Calculated properties

NaAgIn2S2Te2 (space group C2, no. 5) was studied in DFT (LDA) (remark: doubtful: it includes the strain energy of another functional's geometry), where its formation enthalpy equals -0.50 eV/atom.
Within r2SCAN+rVV10, FrLiCdPo2 (space group I-4m2, no. 119) is found to have a formation enthalpy of -0.87 eV/atom.
RuMn2Al3 (space group P4/mmm, no. 123) was studied in optPBE-vdW, where its formation enthalpy equals -0.38 eV/atom.
CsPdCl3 (space group Ibam, no. 72) was studied in r2SCAN+rVV10, where its formation enthalpy equals -1.39 eV/atom.
Ba3ScBi3 (space group P2_1/c, no. 14) was studied in r2SCAN+rVV10, where its formation enthalpy equals -1.11 eV/atom.
Within r2SCAN-L, ZrNi2SiGe (space group I4mm, no. 107) (superlattice period 1 + 1) (remark: doubtful: it includes the strain energy of another functional's geometry) is found to have a formation enthalpy of -0.64 eV/atom.
Within r2SCAN+U, CuHgMn2O6 (space group C2/m) is found to have a formation enthalpy of -1.33 eV/atom.
Within DFT (r2SCAN), Ca8Sn2Ge (space group C2/m, no. 12) is found to have a formation enthalpy of -0.52 eV/atom.
Co2NiPd3 (space group P3m1, no. 156) was studied in DFT (LDA) (remark: doubtful: it includes the strain energy of another functional's geometry), where its formation enthalpy equals 0.11 eV/atom.
Within r2SCAN+rVV10, Sb4Te3Se3 (space group Cm) is found to have a formation enthalpy of -0.21 eV/atom.
Within HSE06+D3, MgS (space group F-43m) is found to have a formation enthalpy of -1.60 eV/atom. When MgS (Fm-3m) is measured, the formation enthalpy is -351.6 kJ/mol (298 K).
Within r2SCAN+U, CsMgPuF6 (space group Imma) is found to have a formation enthalpy of -3.78 eV/atom.
Within DFT (r2SCAN), Hf3Zr3TaN8 (space group R-3m, no. 166) is found to have a formation enthalpy of -1.80 eV/atom.
W2Cu (space group Fmmm, no. 69) was studied in DFT (r2SCAN), where its formation enthalpy equals 0.29 eV/atom.
Within DFT (r2SCAN), Ba3Pt2Au (space group Cmmm) is found to have a formation enthalpy of -0.81 eV/atom.
Sc6PtAs2Se3 (space group C2/m) was studied in DFT (r2SCAN), where its formation enthalpy equals -1.65 eV/atom.
LaSiF (space group Cmcm, no. 63) was studied in DFT (r2SCAN), where its formation enthalpy equals -2.44 eV/atom.
Cr3NiP4 (space group Cc) was studied in DFT-PBEsol, where its formation enthalpy equals -0.59 eV/atom.
Within rVV10, As3SeS2Cl3 (space group P1, no. 1) (P1-ordered, unlike-pair fraction 40%) is found to have a formation enthalpy of -0.43 eV/atom.
La2PbSnO6 (space group R-3, no. 148) was studied in DFT (r2SCAN), where its formation enthalpy equals -2.64 eV/atom.
Within DFT (r2SCAN), Bi2PdO5 (space group Pnma, no. 62) is found to have a formation enthalpy of -0.91 eV/atom.
InBiSb2Se2Te4 (space group Pm, no. 6) was studied in MACE-MPA-0 (machine-learned potential) (remark: doubtful: it includes the strain energy of another functional's geometry), where its formation enthalpy equals -0.26 eV/atom.
LaRh2SbP (space group P4/nmm, no. 129) was studied in DFT (r2SCAN), where its formation enthalpy equals -1.13 eV/atom.
Within MS2, SnGe8Si3 (space group P3m1, no. 156) (remark: doubtful: it includes the strain energy of another functional's geometry) is found to have a formation enthalpy of 0.07 eV/atom.
Within r2SCAN+rVV10, Rb3NpS4 (space group P2/c, no. 13) is found to have a formation enthalpy of -1.53 eV/atom.
Within DFT (r2SCAN), HfMoRu (space group P2_1/m, no. 11) is found to have a formation enthalpy of -0.53 eV/atom.
ZnGa2S4 (space group P-42m, no. 111) was studied in DFT (r2SCAN), where its formation enthalpy equals -0.88 eV/atom.
BaAg3Ga2 (space group C2/m) was studied in DFT (r2SCAN), where its formation enthalpy equals -0.24 eV/atom.
BaP5 (space group P2_1/m, no. 11) was studied in r2SCAN+rVV10, where its formation enthalpy equals -0.51 eV/atom.
Nb4CoP (space group P4/mcc, no. 124) was studied in DFT-PBEsol, where its formation enthalpy equals -0.52 eV/atom.
Within DFT-PBEsol, Sc2SrSnO6 (space group R3) is found to have a formation enthalpy of -2.91 eV/atom.
Within hybrid DFT (HSE06), MoPtAgAl (space group F-43m, no. 216) is found to have a formation enthalpy of 0.01 eV/atom.